DFT results

TiTa4W3 [Pmmm] by DFT-PBEsol → cell volume per atom 17 A^3/atom
Nb₃WS₈ [R3m, no. 160] by r2SCAN+D3(BJ) → theoretical density 5.248 g/cm^3, mean nearest-neighbour distance 2.429 angstrom, lattice constant a 6.588 angstrom, lattice constant c 18.16 angstrom, W-site bond length averaged over the 6 nearest neighbours 2.420 angstrom
yttrium oxyorthogermanate (Y₂GeO₅) [Pnma, no. 62], 300 K by DFT-r2SCAN → 50% quantile of the κL-weighted phonon frequency distribution for a 100 nm grain size 85 1/cm, 90% quantile of the κL-weighted phonon frequency distribution for a 100 nm grain size 214 1/cm
Zn2Cr3O8 [P63mc] by r2SCAN+U → mean Bader basin volume V_Bader of Zn 9.6 Å3, mean Bader basin volume V_Bader of Cr 6.9 Å3, mean Bader basin volume V_Bader of O 11.9 Å3
Ga4SnO8 [C2/m], holes by r2SCAN with spin–orbit coupling → peak relaxation-time-normalized power factor at 300 K 11 ×10¹⁰ W/(m K² s), peak relaxation-time-normalized power factor at 600 K 15 ×10¹⁰ W/(m K² s), peak relaxation-time-normalized power factor at 900 K 18 ×10¹⁰ W/(m K² s)
IrGa₃ [P4₂/mnm, no. 136], electron transport by r2SCAN with spin–orbit coupling (remark: The undoped crystal's own electrons and holes change the coefficient by 10 μV/K or more up to 10¹⁹ per cm³ at 300 K, up to 10²⁰ at 600 K and up to 10²⁰ at 900 K, and the second set's often at heavier doping and lower temperature too. Those values, of which some even have their sign reversed, hang on the gap, and on giving electrons and holes the same relaxation time. HSE06 gives these bands no gap) → peak relaxation-time-normalized power factor at 300 K 9.2 ×10¹⁰ W/(m K² s), peak relaxation-time-normalized power factor at 600 K 30 ×10¹⁰ W/(m K² s), peak relaxation-time-normalized power factor at 900 K 54 ×10¹⁰ W/(m K² s)
Co₂ZrSi [Cmcm, no. 63] by DFT-r2SCAN → average Co Bader charge -0.63 e, average Zr Bader charge 1.59 e, average Si Bader charge -0.33 e
Cu2MgO4 [I41/a] by GW (G₀W₀@r2SCAN) → quasiparticle renormalization factor Z at the VBM 0.66, QP weight at the CBM 0.67
SrSn₃Se₄ [Pm, no. 6] by HSE06 with spin-orbit coupling where it matters, averaged at 300 K, over all directions → HSE06 mean hole effective mass mh* 0.28 mₑ
trigonal MgAl₂C₂(10-11) covered by hexagonal WSe₂(0001), coincidence cell 3 by r2SCAN+rVV10 with HSE06 band edges → valence band lineup (WSe₂ measured from MgAl₂C₂) -0.770 eV, conduction band lineup (WSe₂ measured from MgAl₂C₂) -1.88 eV
1T-platinum disulphide, Hᵢ center, Δμ at the growth limit of lowest defect ΔHf by r2SCAN+rVV10 with HSE06 band edges (remark: further charges may be stable) → defect formation energy at mid-gap 1.46 eV
LiMnInCl₄ [P2₁/m, no. 11] by r2SCAN+U+rVV10 → electron effective mass along b 1.3 mₑ, effective mass of electrons at an angle of 15° to the normal of the (100) plane 2.0 mₑ, me* (15° from [001]) 3.5 mₑ